Computed values

- half-Heusler lithium zinc nitride: PET-OMat-S+D3(BJ) (machine-learned potential) unit cell volume 114.3 Å³, number of formula units Z 4
- Pt3Cd3Ge2 (Pmm2): PBEsol unit cell volume 144.0 Å³, number of formula units Z 1
- Pt3In2 (P63/mmc, No. 194): PBEsol unit cell volume 368.8 Å³, number of formula units Z 4
- 2H-WS2 (P63/mmc): rVV10 unit cell volume 111.6 Å³, number of formula units Z 2, volume per atom 18.60 Å³
- Sn2Pb3Se2Te3 (R3m, No. 160): r2SCAN unit cell volume (hexagonal axes, Z = 3) 949.8 Å³
- ordered Ta0.5Nb0.5As0.5P0.5 (Cm, No. 8): r2SCAN unit cell volume 399.5 Å³, number of atoms in the cell 24
- Ga3PAs2 (P63mc, No. 186): PET-OMat-S+D3(BJ) (machine-learned potential) unit cell volume 264.0 Å³, number of formula units Z 2
- Fe6AlIn3Si6 (P1, No. 1): PBEsol unit cell volume 211.6 Å³, number of formula units Z 1
- CdSb (Pbca): HSE06 unit cell volume (Z = 8) 470.6 Å³
- Pb2P2Te5 (P-3m1, No. 164): BEEF-vdW unit cell volume (Z = 1) 276.8 Å³
- LaIrGe2Sn (I4mm, No. 107): rev-vdW-DF2 unit cell volume (10 atoms) 225.5 Å³, volume per atom 22.55 Å³
- Ce2Rh3Al (R-3m): MACE-MPA-0 (machine-learned potential) unit cell volume (hexagonal axes, Z = 3) 330.1 Å³
- Th2SbN (P4/nmm, No. 129): r2SCAN unit cell volume 198.6 Å³, number of atoms in the cell 8, volume per atom 24.82 Å³
- NiSb4Te7 (P-3m1, No. 164): LDA unit cell volume (12 atoms) 330.7 Å³, volume per atom 27.56 Å³
- AgAl (R-3m): EAM (force field) unit cell volume (hexagonal axes) 200.6 Å³, number of atoms in the cell 12
- Ba4SnPbBi5 (Pm, No. 6): PBEsol unit cell volume 406.3 Å³, number of atoms in the cell 11, volume per atom 36.94 Å³
- silicon(IV) oxide (R32, No. 155): r2SCAN unit cell volume (hexagonal axes, 27 atoms) 431.2 Å³
- Mn2Ni3Zn (P4/mmm, No. 123): MACE-MPA-0 (machine-learned potential) unit cell volume 149.0 Å³, number of formula units Z 2
- spinel nickel cobalt sulphide: MACE-MPA-0 (machine-learned potential) unit cell volume (56 atoms) 819.4 Å³
- TiZrAl4 (F-43m, No. 216): r2SCAN unit cell volume 401.3 Å³, number of formula units Z 4
- La4Ag8MgIn3 (Pm-3m): PET-MAD-S 1.6 (machine-learned potential) unit cell volume (16 atoms) 374.3 Å³
- KNa2P (Fm-3m, No. 225): MN15 unit cell volume 381.2 Å³, number of formula units Z 4
- Ca2Rh2Zn (C2/c): r2SCAN unit cell volume (20 atoms) 406.6 Å³
- RbCl3 (R-3m, No. 166): PET-OMAD-S (machine-learned potential) unit cell volume (hexagonal axes) 505.5 Å³, number of atoms in the cell 12, volume per atom 42.12 Å³